{"compound": "Y(HSO4)3·H2O", "space_group": "P-1", "method": "r2SCAN", "volume [Å³ per atom]": 11.2}
{"compound": "Mg5PdAg4", "space_group": "P4/mmm", "method": "PET-MAD-S 1.6 (machine-learned potential)", "volume [Å³ per atom]": 17.5}
{"compound": "TiReS4", "space_group": "P-3m1", "system": "under 2 GPa pressure", "method": "rev-vdW-DF2", "volume [Å³ per atom]": 17.6}
{"compound": "ordered Ba0.5Sr0.25Ca0.25O", "space_group": "P2/m", "method": "r2SCAN", "volume [Å³ per atom]": 18.3}
{"compound": "CaIn", "space_group": "Pm-3m", "method": "HSE06", "volume [Å³ per atom]": 28.7}
{"compound": "MgFePd14", "space_group": "P4/mmm", "method": "r2SCAN", "volume [Å³ per atom]": 14.8}
{"compound": "Mo4Te7Se", "space_group": "Cm", "method": "rev-vdW-DF2", "volume [Å³ per atom]": 24.8}
{"compound": "RbInO", "space_group": "C2/m", "method": "r2SCAN+rVV10", "volume [Å³ per atom]": 24.4}
{"compound": "CuMn4SbTe3", "space_group": "Cm", "method": "r2SCAN+rVV10", "volume [Å³ per atom]": 25.6}
{"compound": "La6IrO12", "space_group": "R-3", "system": "under biaxial strain of +3% in the (0001) plane", "method": "r2SCAN", "volume [Å³ per atom]": 16.6}
{"compound": "MoOs3", "space_group": "Pmmn", "system": "under biaxial strain of -0.75% in the (100) plane", "method": "PBEsol", "volume [Å³ per atom]": 14.1}
{"compound": "KNa2Tl3Cl6", "space_group": "C2/m", "method": "r2SCAN+rVV10", "volume [Å³ per atom]": 28.1}